Calculated properties

- YLu3Si4 (Cm, monoclinic): PET-MAD-S 1.6 (machine-learned potential) unit-cell volume 323.1 Å³, number of formula units Z 2
- Ir7Cu (Fm-3m): GFN1-xTB (tight binding) volume of the unit cell 479.7 Å³, number of atoms in the cell 32
- NaTaS3 (C2/m, monoclinic): DFT (r2SCAN) cell volume 375.4 Å³, number of formula units Z 4
- gadolinium sulfofluoride (P4/nmm, tetragonal): hybrid DFT (HSE06) unit-cell volume (Z = 2) 101.1 Å³